According to SCAN, Sr<sub>2</sub>HgWO<sub>6</sub> [P2<sub>1</sub>/c, monoclinic] has a magnetic moment of 0.00 μB per formula unit.
At the BLYP level, Fe<sub>3</sub>CoPd<sub>2</sub> [P3m1, trigonal] (remark: another spin order may be lower) shows a magnetic moment of 10.32 μB per formula unit.
At the r2SCAN meta-GGA level, Y2(CN2)3 [C2/m] shows a magnetic moment of 0.00 μB per formula unit.
At the r2SCAN meta-GGA level, RbBaCuC<sub>4</sub> [I4mm, tetragonal] shows a magnetic moment of 0.00 μB per formula unit.
At the r2SCAN+rVV10 level, Ca<sub>5</sub>ZnO<sub>6</sub> [C2, monoclinic] shows a magnetic moment of 0.00 μB per formula unit.
According to r2SCAN meta-GGA, KHfNbN<sub>3</sub> [P4/nmm, tetragonal] has a magnetic moment of 0.00 μB per formula unit.
According to r2SCAN meta-GGA, K2CrCl2Br2 [I4/mmm] (remark: another spin order may be lower) has a magnetic moment of 4.00 μB per formula unit.
At the DFT (PBEsol) level, MnSn<sub>6</sub> [Cmcm, orthorhombic] (remark: another spin order may be lower) shows a magnetic moment of 2.99 μB per formula unit.
According to HSE06 hybrid DFT, Si<sub>2</sub>BP [I-42d, tetragonal] has a magnetic moment of 0.00 μB per formula unit.
According to DFT (PBE), Cs<sub>4</sub>TlIBr<sub>4</sub> [P-1, triclinic] has a magnetic moment of 0.00 μB per formula unit.
At the r2SCAN meta-GGA level, Ca<sub>3</sub>Ni<sub>7</sub>Pd<sub>2</sub> [R-3m, rhombohedral] shows a magnetic moment of 2.79 μB per formula unit.
At the r2SCAN+D4 level, CuScCl<sub>4</sub> [Cmcm, orthorhombic] shows a magnetic moment of 0.00 μB per formula unit.
At the r2SCAN meta-GGA level, RhIr2S4 [Fd-3m] shows a magnetic moment of 0.00 μB per formula unit.
At the r2SCAN meta-GGA level, Pb<sub>2</sub>OF<sub>2</sub> [P4<sub>2</sub>/nmc, tetragonal] shows a magnetic moment of 0.00 μB per formula unit.
According to r2SCAN meta-GGA, LaZnNTe [P4/nmm, tetragonal] (remark: the magnetic order is undecided) has a magnetic moment of 0.18 μB per formula unit.
At the TM level, Ti<sub>2</sub>Co<sub>3</sub>Al [P4/mmm, tetragonal] (remark: another spin order may be lower) shows a magnetic moment of 2.10 μB per formula unit.